Simulation summary

compound  space group  theory  largest atomic moment [μB]  magnetisation [T]  lead of parallel spins over the best other order [meV per magnetic atom]
Li3UO4  I4/mmm  DFT-r2SCAN  0.83  0.00  -5